Compound, Symmetry, Case, Method, Result
NbW₅, "Cmmm, orthorhombic", -, r2SCAN, computed SOC-corrected band gap 0.00 eV
CdSeS (S fraction 0.886), "F-43m, cubic", random substitutional alloy, HSE06, computed SOC-corrected band gap 2.02 eV; computed band gap bowing parameter 0.24 eV; SOC-corrected bandgap bowing parameter 0.32 eV
Li₄Si₄Th₃, "Immm, orthorhombic", -, r2SCAN, computed SOC-corrected band gap 0.00 eV
Cl₁₅NiTh₆, "Im-3m, cubic", -, r²SCAN+rVV10, computed SOC-corrected band gap 0.00 eV
Ce₃In₃NiPt₂, "P-62m, hexagonal", -, r2SCAN, computed SOC-corrected band gap 0.00 eV
Ag2AuVS4, I-42m, -, r2SCAN, computed SOC-corrected band gap 0.00 eV
CuGa0.625B0.375Se2, I-42d, random alloy, HSE06, computed SOC-corrected band gap 1.77 eV
SrTaTeO6, P-31c, -, HSE06, computed SOC-corrected band gap 0.00 eV
ZnTeS (S fraction 0.111), "F-43m, cubic", random substitutional alloy, HSE06, computed SOC-corrected band gap 1.95 eV; computed band gap bowing parameter 2.55 eV
B₄HfSc, "Immm, orthorhombic", -, r2SCAN, computed SOC-corrected band gap 0.00 eV
ZrTiSb, P4/nmm, -, r2SCAN, computed SOC-corrected band gap 0.00 eV
Ca3Bi2O, Cmcm, -, HSE06, computed SOC-corrected band gap 0.00 eV
MoTa₆, "C2/m, monoclinic", -, r2SCAN, computed SOC-corrected band gap 0.00 eV
IrSe₄V, "Cm, monoclinic", -, r²SCAN+rVV10, computed SOC-corrected band gap 0.00 eV
BiCTi₂, "Pmmn, orthorhombic", -, r²SCAN+rVV10, computed SOC-corrected band gap 0.00 eV
Sc3TaIr4, I4/mmm, -, r2SCAN, computed SOC-corrected band gap 0.00 eV
NbNi₁₄W, "P4/mmm, tetragonal", -, r2SCAN, computed SOC-corrected band gap 0.00 eV
La0.125Y0.875VO4, I41/amd, random alloy, HSE06, computed SOC-corrected band gap 4.50 eV; computed band gap bowing parameter 0.10 eV
CrHf₂Mo₃, "R-3m, rhombohedral", -, r2SCAN, computed SOC-corrected band gap 0.00 eV
(Y₀.₈₉₆Sc₀.₁₀₄)₂O₃, "Ia-3, cubic", random substitutional alloy, HSE06, computed SOC-corrected band gap 5.65 eV; computed smallest direct gap 5.73 eV
Ge₂SnTe₄, "C2/m, monoclinic", -, r²SCAN+rVV10, computed SOC-corrected band gap 0.00 eV
Cu9SbAs2S12, I-42m, -, HSE06, computed SOC-corrected band gap 0.62 eV
Hf3Ti2Ir3, P63/mcm, -, r2SCAN, computed SOC-corrected band gap 0.00 eV
Cd₃₁GeS₈Se₂₄, "Cm, monoclinic", -, HSEsol, computed SOC-corrected band gap 1.05 eV; theoretical density 5.46 g/cm^3; energy relative to competing phases 18 meV per atom
Cu₂Li₂Sb₂Sr, "R-3m, rhombohedral", -, r2SCAN, computed SOC-corrected band gap 0.00 eV
TaMoB3, Cmcm, -, r2SCAN, computed SOC-corrected band gap 0.00 eV
La₃Nb₀.₂Sb₀.₈O₇, "Cmcm, orthorhombic", random substitutional alloy, HSE06, computed SOC-corrected band gap 4.79 eV; computed smallest direct gap 5.07 eV; computed band gap bowing parameter -1.43 eV
ThSnS, P4/nmm, -, HSE06, computed SOC-corrected band gap 0.00 eV
Ge0.244Sn0.756, Fd-3m, random alloy, HSE06, computed SOC-corrected band gap 0.00 eV; computed band gap bowing parameter 1.57 eV
PdVTe6, P-1, -, r²SCAN+rVV10, computed SOC-corrected band gap 0.00 eV
Au₄Cu₁₅Ge, "P4/mmm, tetragonal", -, r2SCAN, computed SOC-corrected band gap 0.00 eV
MgPt₅ScSi₂, "P4/mmm, tetragonal", -, r2SCAN, computed SOC-corrected band gap 0.00 eV